Calculated properties

crystal, symmetry, functional, result
ScHfSi, Fmmm, PBE, volume of the unit cell 464.2 Å³; number of formula units Z 8; volume per atom 19.34 Å³
SrLa2Te4, I-42d, r2SCAN+rVV10, unit cell volume (Z = 4) 925.4 Å³